Calculated properties

Task: estimate the PET-MAD, in a cluster expansion on structures that the potential relaxed and DFT didn't result for PdTi6Sb2 (space group P-62m, hexagonal) (pair: Pd Sb) (remark: or higher).
Answer: complete disordering temperature (MLIP-based cluster expansion) 4000 K